Calculated properties

rhombohedral Bi1 In1 O3 (#148)
functional: PBEsol
volume of the unit cell (hexagonal axes, Z = 6): 431.5 Å³
volume per atom: 14.38 Å³

tetragonal Al1 Co2 Cu2 Pb1 Ti2 (#115)
functional: r2SCAN
unit cell volume: 110.7 Å³
number of atoms in the cell: 8

rhombohedral Ag2 Cl6 Rh1 (#148)
functional: r²SCAN+D3(BJ)-ATM+SOC
unit-cell volume (hexagonal axes): 608.9 Å³
number of formula units Z: 3

21H-SiC
functional: r²SCAN+D3(BJ)
unit cell volume: 429.8 Å³
number of formula units Z: 21
volume per atom: 10.23 Å³